α-cristobalite germanium(IV) oxide (P4$_{1}$2$_{1}$2) by DFT (r2SCAN) -> root-mean-square displacement of Ge along one axis at 0 K 0.039 Å, root-mean-square displacement of O along one axis at 0 K 0.063 Å
copper indium telluride (CuIn$_{5}$Te$_{8}$) (P$\bar{4}$2m) by r2SCAN+rVV10 -> root-mean-square displacement of Cu along one axis at 0 K 0.056 Å, root-mean-square displacement of In along one axis at 0 K 0.044 Å, root-mean-square displacement of Te along one axis at 0 K 0.043 Å
magnesium gallium fluoride (MgGaF$_{6}$) (Fm$\bar{3}$m) by DFT (r2SCAN) -> root-mean-square displacement of Mg along one axis at 0 K 0.053 Å, root-mean-square displacement of Ga along one axis at 0 K 0.041 Å, root-mean-square displacement of F along one axis at 0 K 0.075 Å
barium thulium zinc oxide (Ba$_{5}$Tm$_{8}$Zn$_{4}$O$_{21}$) (I4/m) by DFT (r2SCAN) -> root-mean-square displacement of Ba along one axis at 0 K 0.036 Å, root-mean-square displacement of Tm along one axis at 0 K 0.029 Å, root-mean-square displacement of Zn along one axis at 0 K 0.039 Å, root-mean-square displacement of O along one axis at 0 K 0.057 Å
IrGeP (Pmn21) by DFT (r2SCAN) -> root-mean-square displacement of Ir along one axis at 0 K 0.026 Å, root-mean-square displacement of Ge along one axis at 0 K 0.036 Å, root-mean-square displacement of P along one axis at 0 K 0.041 Å
gadolinium yttrium vanadium oxide (GdY$_{3}$V$_{4}$O$_{16}$) (C222) by DFT (r2SCAN) -> root-mean-square displacement of Gd along one axis at 0 K 0.031 Å, root-mean-square displacement of Y along one axis at 0 K 0.035 Å, root-mean-square displacement of V along one axis at 0 K 0.037 Å, root-mean-square displacement of O along one axis at 0 K 0.061 Å
IO$_{2}$Ta (Cmcm) by r2SCAN+rVV10 -> root-mean-square displacement of Ta along one axis at 0 K 0.028 Å, root-mean-square displacement of O along one axis at 0 K 0.057 Å, root-mean-square displacement of I along one axis at 0 K 0.040 Å
strontium iron rhodium oxide (Sr$_{2}$FeRhO$_{6}$) (R$\bar{3}$) by r2SCAN+U -> root-mean-square displacement of Sr along one axis at 0 K 0.041 Å, root-mean-square displacement of Fe along one axis at 0 K 0.038 Å, root-mean-square displacement of Rh along one axis at 0 K 0.029 Å, root-mean-square displacement of O along one axis at 0 K 0.061 Å